Calculated properties

[spin-polarised G0W0@HSE06] CrRbF₆ [#148], start: HSE06: E(lowest unoccupied d) − E_CBM (G₀W₀/HSE06) = 0.00 eV